Simulation summary

## Mn1 Sc1 Si1 (P$\bar{6}$2m)
r²SCAN results
mean Sc Bader volume: 11.1 Å^3
mean Mn Bader volume: 15.0 Å^3
mean Si Bader volume: 23.3 Å^3

## 4H-SiC (P63mc), Mg on Si's site next to a vacancy of Si
HSE results
remark: Mg_Si–v_Si(-2) can rearrange into a lower defect; Mg_Si–v_Si can rearrange into a lower defect; another spin is within 0.1 eV
spin magnetic moment in the -2 charge state: 2 Bohr magnetons

## Ag3 As1 Cd2 O6 (C2/m)
r²SCAN results
mean As-site bond distance (CN = 6): 1.860 Å

## As1 P3 Si2 Zn2 (C2)
HSE06 with spin-orbit coupling results
calculated band gap: 1.87 eV

## L12 Ni$_3$Fe (Pm$\bar{3}$m)
LDA results
lowest optical phonon frequency at Γ (imaginary shown as negative): 209.0 cm^-1

## BaSr2AlO4F (I4/mcm), holes
HSE06+SOC results
thermopower at 600 K for a doping level of 1e+18 cm⁻³: 749 μV K⁻¹
thermopower at 600 K for a doping level of 1e+19 cm⁻³: 551 μV K⁻¹
thermopower at 600 K for a doping level of 1e+20 cm⁻³: 353 μV K⁻¹
thermopower at 600 K for a doping level of 1e+21 cm⁻³: 163 μV K⁻¹

## Ta3NbW5 (Imm2)
r2SCAN-L results
remark: doubtful: it includes the strain energy of another functional's geometry
excess enthalpy over a mechanical mixture of I4/mmm Nb$_4$W$_5$ and I4/mmm Ta$_4$W$_5$: 0.228 meV per atom

## Al1 As8 Ga1 In6 (R3m)
GGA-PBEsol results
remark: without LO-TO splitting
highest-frequency Γ mode without LO–TO splitting: 352 cm^-1

## Ga1 Sb1 Te2 (R$\bar{3}$m)
r2SCAN+rVV10 results
nearest-neighbour bond length d(Ga–Te): 3.04 Å
nearest-neighbour bond length d(Sb–Te): 3.10 Å

## YSc2AlN4 (R-3m), +1.6% biaxial strain in the (10-10) plane, other dimensions held
r2SCAN+D3(BJ)-ATM results
total energy per atom referenced to zero strain: 9.050 meV per atom
mean in-plane stress (negative in compression): 7.725 GPa

## Ga3 Ni1 Rh2 Zr3 (P$\bar{6}$2m)
r²SCAN results
ΔH$_f$: -0.83 eV/atom

## WNi3In2 (P4/mmm), on the lattice of WNi3Mg2
GGA-PBEsol results
remark: without LO-TO splitting
highest-frequency Γ mode without LO–TO splitting: 255 cm^-1

## As2 Hf1 Ni7 (I4/mmm)
r²SCAN results
total spin magnetization with SOC: 0.72 μB per formula unit

## In2 Ir1 Sm1 (Cmcm)
r²SCAN results
Sm 5d partial density of states at the Fermi level per eV per Sm atom: 0.77
Ir 5d partial density of states at the Fermi level per eV per Ir atom: 0.41
In 5s partial density of states at the Fermi level per eV per In atom: 0.049
In 5p partial density of states at the Fermi level per eV per In atom: 0.43

## Pb5 Sc6 (Ibam)
r²SCAN results
bulk modulus B$_0$: 68 GPa

## MgIn4SnSe8 (R3m)
r2SCAN+rVV10 results
bandgap calculated with spin–orbit coupling (SOC): 0.00 eV

## O8 Pb2 Ti3 (C2/m), Bi$_{Pb}$, at the defect's most favorable μ limit
r2SCAN+rVV10 with HSE06 band edges results
remark: further charges may be stable
formation energy (E$_F$ = E$_g$/2): -0.16 eV

## potassium hexachlorotungstate(V) (KWCl$_6$) (C2/c)
r2SCAN+U+rVV10 shifted to the HSE06 gap results
refractive index along the b axis at 589 nm: 2.44
refractive index at 3° from [001] at a wavelength of 589 nm: 2.44
RI at 589 nm (almost normal to the bc plane): 2.60

## Ag3PO4 (C2/c)
r2SCAN shifted to the HSE06 gap results
calculated absorption threshold measured from the band-gap energy: 0.99 eV
E$_{onset}$ (direct absorption, α = 10/μm): 3.58 eV
direct absorption coefficient at 589 nm: 0.00 per μm
ideal solar cell efficiency η (thickness L = 0.5 μm, direct absorption): 6.2 %

## Co2 Gd1 In1 (Pmma)
r²SCAN results
intraband plasma frequency: 2.73 eV
root mean square (RMS) electron velocity on the Fermi surface: 3.00 ×10⁵ m/s
ρ$_{0λ}$ product: 21.3 ×10⁻¹⁶ Ω m²
minimum plasma frequency: 1.57 eV
largest principal value of ω$_p$: 3.39 eV
product of resistivity and electron mean free path along the most favourable axis: 15.1 ×10⁻¹⁶ Ω m²

## In2 Mn1 S1 Se3 (P1)
r2SCAN+rVV10 results
single-crystal elastic constant C44: 24.5 GPa
single-crystal elastic constant C55: 24.7 GPa
single-crystal elastic constant C66: 24.8 GPa
single-crystal elastic constant C14: 0.5 GPa
single-crystal elastic constant C15: 2.5 GPa
single-crystal elastic constant C16: -2.7 GPa

## scandium orthoarsenate (ScAsO$_4$) (Cmcm), T = 300 K
r²SCAN results
a-axis lattice thermal conductivity: 13 W/(m·K)
κ$_{lat}$ (b axis): 7.7 W/(m·K)
κ$_L$ along c: 12 W/(m·K)

## Ca1 Hf1 Pt2 Sn1 (I$\bar{4}$m2)
GGA-PBEsol results
lowest optical phonon frequency at Γ (imaginary shown as negative): 81.95 cm^-1

## Cu1 F4 Ni1 (Pc)
r2SCAN+U results
bulk modulus B$_0$: 101 GPa